## HfMoP (space group No. 189)
r²SCAN results
50 K vibrational entropy: 5.1 J/(mol K)
100 K vibrational entropy: 22.2 J/(mol K)
200 K vibrational entropy: 55.8 J/(mol K)
298 K vibrational entropy: 81.0 J/(mol K)
600 K vibrational entropy: 130.2 J/(mol K)
1000 K vibrational entropy: 167.7 J/(mol K)

## YbZnN (space group No. 129)
r²SCAN results
energy above the convex hull: 0.0 meV atom⁻¹
atomisation energy per atom: 3.83 eV per atom
Fermi-level density of states: 1.14 per eV per atom
γ_band: 8.04 mJ/(mol K²)
theoretical density: 9.77 g/cc
ΔH_f (incl. SOC): -1.098 eV per atom

## Cu2TiO3 (space group Pmmn)
a learned potential, harmonic, at constant volume, without any electrons' part, on a structure that the potential relaxed and DFT didn't results
harmonic vibrational heat capacity at T = 298 K using a machine-learning force field (MLFF): 118.2 J/(mol K)

## Fe5W3 (space group No. 155)
PBEsol+DMFT results
γ_el: 76.200 mJ/(mol K²)

## ScZrAg (space group Cmcm)
r²SCAN results
energy above the convex hull: 46 meV atom⁻¹
atomisation energy per atom: 4.33 eV per atom
Fermi-level density of states: 0.91 per eV per atom
γ_band: 6.45 mJ/(mol K²)
theoretical density: 6.41 g/cc

## Zr6NiZn2 (space group P-62m)
r²SCAN results
energy above the convex hull: 21 meV atom⁻¹
atomisation energy per atom: 4.86 eV per atom
Fermi-level density of states: 0.92 per eV per atom
γ_band: 19.53 mJ/(mol K²)
theoretical density: 6.87 g/cc

## BaCuSb (space group P63/mmc)
r2SCAN, harmonic results
vibrational contribution to the entropy at 298 K using the r²SCAN functional: 133.2 J/(mol K)
r2SCAN wavenumber of the highest optical mode at Γ excluding the non-analytical term: 162 cm^-1
frequency of the leading phonon instability in r²SCAN (negative, 0 if no mode is unstable): 0 cm^-1
minimum optical phonon frequency at q = 0 (r2SCAN, imaginary given as negative): 62 cm^-1
r2SCAN phonon frequency averaged over all modes: 102 cm^-1
r2SCAN ZPE: 19.1 meV atom⁻¹

## La4Co2Zn3 (space group No. 10)
r²SCAN results
energy above the convex hull: 60 meV atom⁻¹
atomisation energy per atom: 3.47 eV per atom
Fermi-level density of states: 0.72 per eV per atom
γ_band: 15.30 mJ/(mol K²)
theoretical density: 6.81 g/cc

## Gd2HfO5 (space group No. 15)
r²SCAN results
50 K vibrational entropy: 19.2 J/(mol K)
100 K vibrational entropy: 57.6 J/(mol K)
200 K vibrational entropy: 131.2 J/(mol K)
298 K vibrational entropy: 190.4 J/(mol K)
600 K vibrational entropy: 314.4 J/(mol K)
1000 K vibrational entropy: 412.8 J/(mol K)

## SrIn3Bi2 (space group No. 12)
r2SCAN+rVV10 results
energy above the convex hull: 63 meV atom⁻¹
atomisation energy per atom: 2.83 eV per atom
Fermi-level density of states: 0.29 per eV per atom
γ_band: 4.08 mJ/(mol K²)
theoretical density: 7.45 g/cc
ΔH_f (incl. SOC): -0.327 eV per atom

## RuSe2 (space group No. 205)
r²SCAN results
50 K vibrational entropy: 3.6 J/(mol K)
100 K vibrational entropy: 19.8 J/(mol K)
200 K vibrational entropy: 55.5 J/(mol K)
298 K vibrational entropy: 81.6 J/(mol K)
600 K vibrational entropy: 131.7 J/(mol K)
1000 K vibrational entropy: 169.5 J/(mol K)
measured: standard entropy 80.8 J/(mol K) (298 K)

## Sr3CaAg4 (space group Pm)
r²SCAN results
energy above the convex hull: 6 meV atom⁻¹
atomisation energy per atom: 2.66 eV per atom
Fermi-level density of states: 0.53 per eV per atom
γ_band: 10.08 mJ/(mol K²)
theoretical density: 5.02 g/cc

## Y2RhAu3Al4 (space group P-4m2)
r²SCAN results
energy above the convex hull: 65 meV atom⁻¹
atomisation energy per atom: 4.66 eV per atom
Fermi-level density of states: 0.53 per eV per atom
γ_band: 12.5 mJ/(mol K²)
theoretical density: 8.61 g/cc
ΔH_f (incl. SOC): -0.860 eV per atom

## WFePt6 (space group C2/m)
r²SCAN results
energy above the convex hull: 24 meV atom⁻¹
atomisation energy per atom: 6.12 eV per atom
Fermi-level density of states: 0.60 per eV per atom
γ_band: 11.36 mJ/(mol K²)
theoretical density: 19.53 g/cc
ΔH_f (incl. SOC): -0.254 eV per atom

## Y5Ni2As (space group No. 140)
PBEsol+DMFT at 600 K with a fixed double counting results
magnetic-ion contribution to the states at the poorer edge of the DMFT gap (0 if there is no gap or a wide band sets it): 0.00 %
electronic heat capacity coefficient by DMFT: 18.72 mJ/(mol K²)

## La3Cu4P4 (space group No. 71)
r²SCAN results
energy above the convex hull: 77 meV atom⁻¹
atomisation energy per atom: 4.69 eV per atom
Fermi-level density of states: 0.46 per eV per atom
γ_band: 11.9 mJ/(mol K²)
theoretical density: 6.57 g/cc

## amorphous Co89P11
r²SCAN results
remark: a learned potential made the glass; some cells are partly ordered
vibrational entropy at 300 K: 3.50 k_B per atom
zero point energy E_ZP: 38.1 meV atom⁻¹

## ScRhAu2 (space group No. 123)
PBEsol+DMFT results
γ_el: 1.860 mJ/(mol K²)

## Mg3Rh2 (space group No. 139)
r²SCAN results
energy above the convex hull: 0.0 meV atom⁻¹
atomisation energy per atom: 3.65 eV per atom
Fermi-level density of states: 0.36 per eV per atom
γ_band: 4.25 mJ/(mol K²)
theoretical density: 5.81 g/cc

## La2Pd2Si3 (space group No. 63)
r²SCAN results
energy above the convex hull: 98 meV atom⁻¹
atomisation energy per atom: 5.18 eV per atom
Fermi-level density of states: 0.43 per eV per atom
γ_band: 7.07 mJ/(mol K²)
theoretical density: 6.76 g/cc

## half-Heusler TiNiSn
r²SCAN results
Cv (T = 50 K): 13.8 J/(mol K)
Cv (T = 100 K): 40.2 J/(mol K)
Cv (T = 200 K): 62.7 J/(mol K)
Cv (T = 298 K): 69.0 J/(mol K)
Cv (T = 600 K): 73.2 J/(mol K)
Cv (T = 1000 K): 74.4 J/(mol K)

## RbReO4 (space group No. 88)
r²SCAN results
Cv (T = 50 K): 47.4 J/(mol K)
Cv (T = 100 K): 73.2 J/(mol K)
Cv (T = 200 K): 99.6 J/(mol K)
Cv (T = 298 K): 114.6 J/(mol K)
Cv (T = 600 K): 135.6 J/(mol K)
Cv (T = 1000 K): 144.0 J/(mol K)

## Na2HgPuO6 (space group No. 58)
r²SCAN results
energy above the convex hull: 113 meV atom⁻¹
atomisation energy per atom: 3.99 eV per atom
Fermi-level density of states: 0.17 per eV per atom
γ_band: 4.0 mJ/(mol K²)
theoretical density: 6.63 g/cc
ΔH_f (incl. SOC): -1.761 eV per atom

## Y3RhPt2Ga2Sn (space group No. 38)
r²SCAN results
energy above the convex hull: 22 meV atom⁻¹
atomisation energy per atom: 5.34 eV per atom
Fermi-level density of states: 0.66 per eV per atom
γ_band: 14.04 mJ/(mol K²)
theoretical density: 9.37 g/cc
ΔH_f (incl. SOC): -1.096 eV per atom

## ZrVS4 (space group No. 8)
PBEsol+DMFT results
γ_el: 32.334 mJ/(mol K²)

## ordered Hf2Ir2CoNiAl0.5Ga1.5 (space group No. 42)
PBEsol+DMFT results
γ_el: 25.712 mJ/(mol K²)

## In4SnSe8 (space group R3m)
r2SCAN+rVV10 results
50 K vibrational entropy: 84 J/(mol K)
100 K vibrational entropy: 213 J/(mol K)
200 K vibrational entropy: 403 J/(mol K)
298 K vibrational entropy: 524 J/(mol K)
600 K vibrational entropy: 746 J/(mol K)
1000 K vibrational entropy: 911 J/(mol K)

## Ag2Se (space group No. 62)
r²SCAN results
Cv (T = 50 K): 45.0 J/(mol K)
Cv (T = 100 K): 64.2 J/(mol K)
Cv (T = 200 K): 71.7 J/(mol K)
Cv (T = 298 K): 73.5 J/(mol K)
Cv (T = 600 K): 74.4 J/(mol K)
Cv (T = 1000 K): 74.7 J/(mol K)
measured: Ag2Se (α): heat capacity 20.2 cal/(mol K) (273 to 406 K)

## BaSr3Pt5 (space group No. 63)
PET-MAD, harmonic, on a structure that the potential relaxed and DFT didn't results
MLIP ratio of the top to the bottom of the first phonon gap (1 if gapless): 1
E_ZP (ML potential): 18.0 meV atom⁻¹
harmonic lattice entropy at 298 K from ML force field phonons: 418.5 J/(mol K)

## NiIr2Si2 (space group No. 164)
PBEsol+DMFT results
γ_el: 8.320 mJ/(mol K²)

## Y3MnNi8 (space group No. 160)
r²SCAN results
energy above the convex hull: 14 meV atom⁻¹
atomisation energy per atom: 4.74 eV per atom
Fermi-level density of states: 0.57 per eV per atom
γ_band: 16.2 mJ/(mol K²)
theoretical density: 7.63 g/cc

## Ta2MoMn (space group No. 51)
r²SCAN results
energy above the convex hull: 49 meV atom⁻¹
atomisation energy per atom: 6.31 eV per atom
Fermi-level density of states: 0.62 per eV per atom
γ_band: 5.84 mJ/(mol K²)
theoretical density: 13.8 g/cc
ΔH_f (incl. SOC): -0.125 eV per atom